BaCo4DyO7 (Cmc21, #36) / r²SCAN+U / a-axis electron effective mass 8.3 m_e / me*[001] 14 m_e
Br2I4Rb2Re (C2/m, #12) / r²SCAN+rVV10 / Re quadrupolar coupling constant CQ (absolute value) 284 MHz / highest Re NQR frequency 83.3 MHz / principal EFG component Vzz at the Br site 32.1 ×10²¹ V/m² / η of the EFG at Br 0.02 / Br quadrupolar coupling constant CQ (absolute value) 240 MHz / highest Br NQR frequency 120 MHz
AlCoCuNi (Pmmm, #47) / r²SCAN / E_f -0.23 eV atom⁻¹
SrCa5Ir2O12 (P1) / HLE16 / largest single-site spin moment (m_max) 1.552 Bohr magnetons
Ba4Ir2CuZn (P-6m2) / r²SCAN+rVV10 / per-atom electron population of the occupied Ba(5p) states 6.0 / EF-referenced center of mass of the occupied Ba 5p partial DOS -14.02 eV / per-atom electron population of the occupied Ir(5d) states 8.7 / EF-referenced center of mass of the occupied Ir 5d partial DOS -2.07 eV / per-atom electron population of the occupied Cu(3d) states 9.8 / EF-referenced center of mass of the occupied Cu 3d partial DOS -3.00 eV
S2Se4W3 (P-6m2, #187), hydrogen interstitial defect / HSE06 (remark: The perfect crystal gains by a distortion that a defect or a carrier set off in another calculation, so it is probably unstable at 0 K, and these numbers are for the undistorted form) / (+/0) defect level above the top of the valence band 1.02 eV / (+/0) defect level below the bottom of the conduction band 0.06 eV
O6Pt3Sr (Cmmm, #65) / r²SCAN / me*[001] 1.5 m_e / a-axis electron effective mass 1.9 m_e / electron mass parallel to the b-axis 2.9 m_e
Sr3Pa2PuAs6 (C2/m) / r²SCAN+rVV10 / E_f -1.40 eV atom⁻¹
F4In2Pb (I4/mmm, #139), 2D sheet, 3 monolayers / LDA / surface EA 3.88 eV
Bi(01-12) on a TaON(11-1) substrate / r²SCAN+rVV10 / shortest interatomic distance across the interface 2.64 Å / potential step due to the interface dipole -0.724 eV
ErAlTeO6 (P-31c) / r²SCAN / basal-plane hole effective mass 5.2 m_e / hole effective mass along c 2.4 m_e
CuP3Pd4Y2 (P-4m2, #115) / r²SCAN / CIE 1976 lightness 73 / CIELAB a* (+ red, − green) 3 / colour coordinate b* 5 / CIELAB chroma 6
As2GeMg (I-42d, #122), antisite germanium on the magnesium sublattice / HSE06 / no-phonon line energy for hole trapping by the defect in charge state +1 0.87 eV / reorganisation energy λ for hole capture by a centre of charge +1 0.25 eV / average phonon energy ⟨ħω⟩ for hole trapping at a defect of charge +1 22 meV / lower bound on the Huang–Rhys factor S for hole capture in charge state +1 11.6 / classical nonradiative hole-trapping barrier (defect charge +1 before capture) 0.37 eV / peak emission energy Eem for hole capture at charge +1 (if radiative) 0.61 eV
ZrTaNbSi6 (P2) / r²SCAN / volume 15.1 Å3/atom
AgGaS3Zn (Cm, #8), (001) plane strained biaxially by +2% / PET-OMAD-S (machine-learned potential) / elastic strain energy 4.499 meV/atom / direction-averaged in-plane stress σip (positive for tension) 1.741 GPa
Na2PRb (Pmmn, #59), keeping the CsNa2P lattice / PBEsol (remark: doubtful: the gap is so narrow that the bands may be crossed or inverted) / calculated direct band gap 0.106 eV